crystal; space group; functional; X-ray absorption cross section at the first maximum of the nitrogen K edge from the Bethe–Salpeter equation [Mb]
β-TaON; P21/c; the Bethe-Salpeter equation for an X-ray absorption spectrum (on r2SCAN's bands); 1.38